Computed values

Crystal & Space group & Theory & Result \\
\hline
triclinic AgCd$_2$TeO$_6$ & P1, #1 & DFT-r2SCAN & Ag 4d orbital occupancy per atom 9.4; occupied Ag 4d band centre relative to the VBM -2.99 eV; Cd 4d orbital occupancy per atom 9.9; occupied Cd 4d band centre relative to the VBM -6.80 eV; Te 5s orbital occupancy per atom 0.7; occupied Te 5s band centre relative to the VBM -9.96 eV \\
KHBr & C2/m & r²SCAN+rVV10 & K 3p orbital occupancy per atom 6.0; occupied K 3p band centre relative to the VBM -11.60 eV; H 1s orbital occupancy per atom 1.0; occupied H 1s band centre relative to the VBM -4.78 eV; Br 4p orbital occupancy per atom 5.8; occupied Br 4p band centre relative to the VBM -0.45 eV \\
KAlSiS4 & I-4 & r²SCAN+rVV10 & K 3p orbital occupancy per atom 6.0; occupied K 3p band centre relative to the VBM -11.69 eV; Al 3p orbital occupancy per atom 1.6; Si 3p orbital occupancy per atom 2.2; S 3p orbital occupancy per atom 4.8; occupied S 3p band centre relative to the VBM -1.58 eV \\
tetragonal La$_2$AgZn$_3$In$_4$ & P$\bar{4}$m2, #115 & DFT-r2SCAN & La 5d orbital occupancy per atom 2.3; mean energy of the filled lanthanum 5d states measured from the Fermi level -1.89 eV; La 4f orbital occupancy per atom 0.1; mean energy of the filled lanthanum 4f states measured from the Fermi level -1.31 eV; Ag 4d orbital occupancy per atom 9.7; mean energy of the filled silver 4d states measured from the Fermi level -5.06 eV \\